Ca4Au5Ge3 (space group Cm); r2SCAN+rVV10; unit cell volume (24 atoms): 504.2 Å³; volume per atom: 21.01 Å³
Ga4PAs2Sb (space group P-4m2); r2SCAN-L; unit cell volume: 189.5 Å³; number of atoms in the cell: 8; volume per atom: 23.69 Å³
Ca2Ti3O8 (space group C2/m); SevenNet-l3i5+D3(BJ) (machine-learned potential); cell volume V (Z = 2): 320.7 Å³; volume per atom: 12.33 Å³
half-Heusler LiMgSb (space group F4̄3m); r2SCAN+rVV10; conventional cell volume: 289.1 Å³; number of formula units Z: 4; volume per atom: 24.09 Å³
monoclinic La₈As₂Te₄SeS (space group C2/m); BEEF-vdW; volume of the unit cell: 1011 Å³; number of atoms in the cell: 32
orthorhombic ZrSnTe₄ (space group Cmc2₁); r2SCAN+rVV10; volume of the unit cell (24 atoms): 771.6 Å³
Ga2TeSe (space group R3m); DFT (LDA); unit cell volume (hexagonal axes): 313.9 Å³; number of atoms in the cell: 12
SiO(SO4) (space group C2/c); r2SCAN+rVV10; volume of the unit cell (28 atoms): 279.2 Å³; volume per atom: 9.970 Å³